First-principles data

Formula  Symmetry  Theory  Remark  Result
Sr2Sn4TeS5  C2  AM05  -  unit cell volume 638.8 Å³; number of formula units Z 2
BiSc$_3$In$_2$N$_6$  P3m1  HSEsol  -  unit cell volume 147.6 Å³; number of atoms in the cell 12
InGaSe$_2$  P6$_3$mc  vdW-DF-cx  -  unit cell volume 214.5 Å³; number of formula units Z 2
SrRuO$_2$S  P4/mmm  DFT-PBE  -  unit-cell volume (Z = 1) 78.18 Å³
graphite (carbon)  P6$_3$/mmc  rev-vdW-DF2  -  unit-cell volume (4 atoms) 34.81 Å³
GeS  R3m  SCAN  -  volume of the unit cell (hexagonal axes) 121.8 Å³; number of atoms in the cell 6
MgIrAs  C2/m  r2SCAN+rVV10  -  unit cell volume (Z = 4) 207.0 Å³; volume per atom 17.25 Å³
GaAlPAs  Cm  DFT-PBEsol  -  unit cell volume 172.0 Å³; number of formula units Z 2; volume per atom 21.50 Å³
α-titanium monoxide  C2/m  DFT-r2SCAN  -  unit cell volume 214.0 Å³; number of atoms in the cell 20
Pb2CdSnTe4  R-3m  HISS  -  unit-cell volume (hexagonal axes) 768.1 Å³; number of atoms in the cell 24
NiAs-type nickel bismuthide  -  optB88-vdW  -  cell volume V 79.79 Å³; number of formula units Z 2; volume per atom 19.95 Å³
CsCrAs$_2$O$_7$  P2$_1$/c  r2SCAN+U  -  unit cell volume 670.6 Å³; number of formula units Z 4
KLaPo$_2$  R$\bar{3}$m  r2SCAN+rVV10  -  unit cell volume (hexagonal axes) 488.5 Å³; number of atoms in the cell 12
GaB2Al3As6  P31m  PET-OMat-S (machine-learned potential)  -  unit cell volume 241.7 Å³; number of atoms in the cell 12
D022 VPd$_3$  -  DFT-PBEsol  -  unit-cell volume 112.1 Å³; number of atoms in the cell 8
TaVB$_3$  Cmcm  DFT-r2SCAN  -  unit-cell volume (Z = 4) 182.0 Å³
zirconium diselenide  R$\bar{3}$m  HSE06+D3  -  unit cell volume (hexagonal axes) 240.3 Å³; number of atoms in the cell 9; volume per atom 26.69 Å³
Rb$_2$IrBrCl$_5$  I4mm  r2SCAN+rVV10  -  unit cell volume 480.2 Å³; number of atoms in the cell 18
Sc$_2$YAl$_2$N$_5$  R3m  DFT-r2SCAN  -  volume of the conventional unit cell (hexagonal axes, Z = 3) 322.9 Å³; volume per atom 10.76 Å³
CsPF4  C2  DFT-PBEsol  -  unit-cell volume (12 atoms) 249.8 Å³
LaY$_2$Fe$_9$  R$\bar{3}$m  DFT-PBEsol  -  unit cell volume (hexagonal axes, Z = 3) 526.4 Å³
Cs4Fe2S5  P-1  r2SCAN+rVV10  -  cell volume (22 atoms) 687.7 Å³
BiSbTe$_3$  P2/m  PET-OMat-S+D3(BJ) (machine-learned potential)  -  unit cell volume (10 atoms) 329.7 Å³
LaY$_4$  Cmmm  DFT-r2SCAN  -  unit-cell volume 341.1 Å³; number of formula units Z 2
Hf$_2$MoWO$_{10}$  Cm  PET-MAD-S 1.6 (machine-learned potential)  -  volume of the unit cell 378.4 Å³; number of atoms in the cell 28
Rh$_3$BSn  P4/mbm  SevenNet-0 (machine-learned potential)  -  cell volume V 142.2 Å³; number of atoms in the cell 10
Mg$_2$Sc$_2$Au$_3$Zn  P$\bar{4}$m2  rev-vdW-DF2  -  cell volume (Z = 1) 145.1 Å³
InGaAsSb  Pmm2  PBE+D3  -  conventional cell volume 116.3 Å³; number of formula units Z 1
Li$_2$PdFeF$_7$  Imma  PBE+U  -  volume of the conventional unit cell 576.8 Å³; number of atoms in the cell 44
Zn$_{27}$O$_{26}$S  F$\bar{4}$3m  DFT-HSE06  -  unit cell volume 2629 Å³; number of formula units Z 4
antiperovskite Co$_3$MgC  -  rVV10  -  unit cell volume (Z = 1) 54.51 Å³; volume per atom 10.90 Å³
strontium titanate  Amm2  rigid-ion Morse (force field)  doubtful  cell volume V (10 atoms) 120.7 Å³; volume per atom 12.07 Å³